- NbIr [P4/mmm]: r2SCANh unit cell volume (Z = 1) 31.42 Å³